First-principles data

Task: estimate the HSE06 result for the Al_Ge defect in ordered ZnGe₀.₅Si₀.₅N₂ in I4̄ (remark: further charges may be stable).
Answer: transition level above valence band (0/-1) 0.43 eV and transition level below conduction band (0/-1) 3.57 eV

Q: What does r2SCAN with HSE06 band edges give for the V_Se defect in PtSeSn in Pca2₁ (remark: further charges may be stable)?
A: The transition level above valence band (+2/0) is 0.42 eV and the transition level below conduction band (+2/0) is 0.23 eV.